Calculations on La2Se2S (Ibam) with r2SCAN+rVV10 yield a hole eff. mass (c direction) of 0.29 m_e and an effective hole mass parallel to a of 13 m_e.

With DFT (r2SCAN), we obtain for NiRuIr2 (#123) a DOS at E_F of 1.17 per eV per atom.